Calculations on In5Mg5Ba2 (Pmmm) with r²SCAN yield a ħω_p of 4.25 eV, an rms electron group velocity at E_F of 6.85 ×10⁵ m/s, an electrical resistivity times electron MFP of 19.8 ×10⁻¹⁶ Ω m², a plasma frequency along the direction where it is lowest of 3.92 eV, an ω_p,max of 4.81 eV and a product of resistivity and electron mean free path along the most favourable axis of 16.5 ×10⁻¹⁶ Ω m².
With r²SCAN+U shifted to the HSE06 gap, we obtain for FeCu3O6 (Cmmm) a computed blueshift of the absorption onset from the bandgap of 0.12 eV, a threshold energy for direct absorption of 10 per micrometer of 2.18 eV, an α_direct at λ = 589 nm of 3.9 per μm and a photovoltaic efficiency limit of a 0.5 μm film from direct optical transitions of 22.4 %.
Calculations on YLiSiO4 (P21/c) with r²SCAN yield a shear modulus of elasticity of 57.3 GPa, a Young modulus of 148 GPa, a lateral contraction ratio ν of 0.29, a D_calc of 3.76 g/cm3, a bulk modulus of 119 GPa and a universal anisotropy factor A_U of 0.25.
Calculations on RbTlO (C2/m) with r²SCAN+rVV10 shifted to the HSE06 gap yield a refractive index at 589 nm at 5° to the c axis of 2.33, a 589 nm index of refraction with vibration direction approximately normal to (100) of 2.34 and a b-axis refractive index at 589 nm of 2.38.
Calculations on InCuAuNi (P42/mmc) with GGA-PBEsol yield an enthalpy of formation of -0.1 eV atom⁻¹.
With r²SCAN+rVV10, we obtain for InP(100) with a GaAs(110) overlayer, fit 2 a work of separation of 0.803 J m⁻², a shortest film–substrate distance of 2.34 Å and an interfacial dipole energy of 1.01 eV.
Calculations on amorphous silicon strontium aluminum zirconium oxynitride (Sr/(Si+Sr+Al+Zr) = 0.26, Al/(Si+Sr+Al+Zr) = 0.23, Zr/(Si+Sr+Al+Zr) = 0.23, N/(N+O) = 0.44) with r²SCAN+rVV10 (remark: a learned potential made the glass) yield a material density of 4.01 g/cm3.
Calculations on Cu9LaCa2 (R-3m) with r²SCAN yield a bare Drude plasma energy of 3.75 eV, a smallest principal Drude plasma energy ħω_p of 3.60 eV, a lowest plasmon energy of 9.36 eV, a LSPR quality factor −ε′/ε″ (λ = 633 nm) of 0.79, an opaque-surface solar absorptance α_sol of 31 % and a luminous transmittance of a 10 nm thick film of 37 %.